Cs3NaTl2F9 in P-3m1, trigonal | DFT (r2SCAN) | calculated band gap including spin-orbit coupling 0.00 eV
Ti6BeSb2 in P-62m, hexagonal | DFT (r2SCAN) | calculated band gap including spin-orbit coupling 0.00 eV
In0.25Ga0.75Se in R3m, random alloy | hybrid DFT (HSE06) | calculated band gap including spin-orbit coupling 1.60 eV | calculated bowing parameter b of the energy gap 0.26 eV
Ta5Mn4Co in P4/mmm | DFT (r2SCAN) | calculated band gap including spin-orbit coupling 0.00 eV